Simulation summary

According to r²SCAN+rVV10, potassium calcium bromide (KCaBr3) [Cmcm, no. 63] has a mean Bader basin volume (K) of 21.4 Å³, a mean Bader basin volume (Ca) of 13.7 Å³ and a mean Bader basin volume (Br) of 40.6 Å³.

At the r2SCAN level, Pt3Au [R-3m, no. 166] shows a mean Bader basin volume (Pt) of 15.7 Å³ and a mean Bader basin volume (Au) of 15.9 Å³.

At the r2SCAN level, NiInZrS3 [P21/m, no. 11] shows a mean Bader basin volume (Ni) of 11.7 Å³, a mean Bader basin volume (In) of 26.4 Å³, a mean Bader basin volume (Zr) of 12.5 Å³ and a mean Bader basin volume (S) of 25.6 Å³.

At the r2SCAN level, HfNb2B6 [P6/mmm, no. 191] shows a mean Bader basin volume (Hf) of 11.0 Å³, a mean Bader basin volume (Nb) of 11.7 Å³ and a mean Bader basin volume (B) of 8.4 Å³.

According to r2SCAN, La4PtIn [F-43m, no. 216] has a mean Bader basin volume (La) of 29.5 Å³, a mean Bader basin volume (Pt) of 33.7 Å³ and a mean Bader basin volume (In) of 35.5 Å³.

According to r²SCAN+rVV10, Ba6PtAs2N [P21/c, no. 14] has a mean Bader basin volume (Ba) of 31.0 Å³, a mean Bader basin volume (Pt) of 41.0 Å³, a mean Bader basin volume (As) of 47.1 Å³ and a mean Bader basin volume (N) of 20.7 Å³.

At the r2SCAN level, VCrRhIr [Pmmm, no. 47] shows a mean Bader basin volume (V) of 9.3 Å³, a mean Bader basin volume (Cr) of 9.9 Å³, a mean Bader basin volume (Rh) of 16.2 Å³ and a mean Bader basin volume (Ir) of 18.7 Å³.

At the r2SCAN level, MgZn2-type TmRu2 shows a mean Bader basin volume (Tm) of 14.3 Å³ and a mean Bader basin volume (Ru) of 18.5 Å³.

At the r²SCAN+rVV10 level, U(PO4)F2 [Pmmn, no. 59] shows a mean Bader basin volume (U) of 15.7 Å³, a mean Bader basin volume (P) of 2.8 Å³, a mean Bader basin volume (O) of 16.9 Å³ and a mean Bader basin volume (F) of 17.5 Å³.

At the r2SCAN level, Sr2Ni2Au [Immm, no. 71] shows a mean Bader basin volume (Sr) of 19.3 Å³, a mean Bader basin volume (Ni) of 20.4 Å³ and a mean Bader basin volume (Au) of 29.3 Å³.

According to r2SCAN, Nb6MoIr [Amm2] has a mean Bader basin volume (Nb) of 15.8 Å³, a mean Bader basin volume (Mo) of 18.5 Å³ and a mean Bader basin volume (Ir) of 23.0 Å³.

At the r²SCAN+U level, HgCr2O4 [Fd-3m] shows a mean Bader basin volume (Hg) of 19.7 Å³, a mean Bader basin volume (Cr) of 8.1 Å³ and a mean Bader basin volume (O) of 11.6 Å³.

According to r²SCAN+U, Ba4NiFe3O12 [R-3m, no. 166] has a mean Bader basin volume (Ba) of 21.2 Å³, a mean Bader basin volume (Ni) of 6.5 Å³, a mean Bader basin volume (Fe) of 6.9 Å³ and a mean Bader basin volume (O) of 12.1 Å³.

At the r2SCAN level, Y3Co2Pt [P4/mmm] shows a mean Bader basin volume (Y) of 15.4 Å³, a mean Bader basin volume (Pt) of 27.6 Å³ and a mean Bader basin volume (Co) of 23.4 Å³.

At the r2SCAN level, Ag4Zn2In [P1, no. 1] shows a mean Bader basin volume (Ag) of 18.0 Å³, a mean Bader basin volume (Zn) of 14.5 Å³ and a mean Bader basin volume (In) of 18.6 Å³.

At the r2SCAN level, Hf2Pd9Ga [P4/mmm, no. 123] shows a mean Bader basin volume (Hf) of 12.3 Å³, a mean Bader basin volume (Pd) of 16.5 Å³ and a mean Bader basin volume (Ga) of 12.5 Å³.

According to r2SCAN, Ag6Au5Zn [C2/m, no. 12] has a mean Bader basin volume (Ag) of 16.3 Å³, a mean Bader basin volume (Au) of 19.0 Å³ and a mean Bader basin volume (Zn) of 12.6 Å³.

According to r2SCAN, NbPdP2 [Pnma, no. 62] has a mean Bader basin volume (Nb) of 12.5 Å³, a mean Bader basin volume (Pd) of 15.3 Å³ and a mean Bader basin volume (P) of 16.1 Å³.

According to r²SCAN+rVV10, C5H15B10IO2 [P-1, no. 2] has a mean Bader basin volume (C) of 8.6 Å³, a mean Bader basin volume (H) of 9.3 Å³, a mean Bader basin volume (B) of 6.0 Å³, a mean Bader basin volume (O) of 16.3 Å³ and a mean Bader basin volume (I) of 50.6 Å³.

According to r2SCAN, Zr6PtO [P-1] has a mean Bader basin volume (Zr) of 19.0 Å³, a mean Bader basin volume (Pt) of 30.7 Å³ and a mean Bader basin volume (O) of 10.3 Å³.

According to r²SCAN+rVV10, antiperovskite La3InO [Pm-3m, no. 221] has a mean Bader basin volume (La) of 25.5 Å³, a mean Bader basin volume (In) of 40.8 Å³ and a mean Bader basin volume (O) of 12.3 Å³.

At the r2SCAN level, CaPd2Ga5 [Immm, no. 71] shows a mean Bader basin volume (Ca) of 14.6 Å³, a mean Bader basin volume (Pd) of 21.7 Å³ and a mean Bader basin volume (Ga) of 17.2 Å³.

At the r2SCAN level, Zr3Au2Zn [P4/mmm, no. 123] shows a mean Bader basin volume (Zr) of 15.6 Å³, a mean Bader basin volume (Au) of 25.4 Å³ and a mean Bader basin volume (Zn) of 19.5 Å³.

According to r2SCAN, KAc2TaO6 [C2/m, no. 12] has a mean Bader basin volume (K) of 19.0 Å³, a mean Bader basin volume (Ac) of 21.9 Å³, a mean Bader basin volume (Ta) of 10.8 Å³ and a mean Bader basin volume (O) of 16.0 Å³.